Simulation summary

## Cu3Sb2 in P-3, #147
r2SCAN+rVV10 results
conventional cell volume: 464.5 Å³
number of atoms in the cell: 25
volume per atom: 18.58 Å³

## A15 Nb3Ga
r2SCAN results
conventional cell volume: 137.7 Å³
number of atoms in the cell: 8
volume per atom: 17.21 Å³